Simulation summary

* GdY3V4O16 (space group C222): r2SCAN+U shear modulus of elasticity 52 GPa, Young's modulus (Y) 138 GPa
* monoclinic Sr2WO5 (space group C2/c, #15): DFT (r2SCAN) B/G 1.72, longitudinal sound velocity vL 5.23 km/s, shear wave velocity 2.99 km/s, vm 3.33 km/s, ΘD 405 K, lower limit of lattice thermal conductivity 1.0 W/m-K
* manganese(II) aluminate spinel: r2SCAN+U nearest-neighbour bond length d(Al–O) 1.93 angstrom, nearest-neighbour bond length d(Mn–O) 2.01 angstrom
* wurtzite beryllium monoxide (space group P63mc, #186), nearest-neighbor B_Be–H_i pair: hybrid DFT (HSE06) metastable charge-state transition level (-1/-2) referenced to the VBM 7.06 eV, metastable charge-state transition level (-1/-2) under the CBM 2.52 eV, metastable charge-state transition level (-2/-3) referenced to the VBM 8.74 eV, metastable charge-state transition level (-2/-3) under the CBM 0.84 eV
* (10-10)-oriented hexagonal Au5Al surface (space group P-62m, #189), thickness t = 8.6 Å: DFT (PBEsol) density of electronic states g(E) within roughly 0.2 eV on either side of the Fermi level 0.330 states/eV per atom
* interface of Al0.25Ga0.75As0.6875P0.3125 with GaAs, strained to AlAs (001): HSE06 + spin-orbit coupling CBM of GaAs relative to Al0.25Ga0.75As0.6875P0.3125 -0.324 eV, VBM of Al0.25Ga0.75As0.6875P0.3125 relative to GaAs -0.228 eV, theoretical bandgap of Al0.25Ga0.75As0.6875P0.3125 1.82 eV, theoretical bandgap of GaAs 1.27 eV
* Cs2MnInCl6 (space group R-3m): r2SCAN+U+rVV10 effective mass of electrons in the (001) plane 0.45 m_0, electron effective mass along [001] 0.47 m_0
* LaTmS3 (space group P21/m): DFT (r2SCAN) (remark: 4f levels left out) energy above the convex hull 6 meV/atom, crystallographic density Dx 5.74 g/cm^3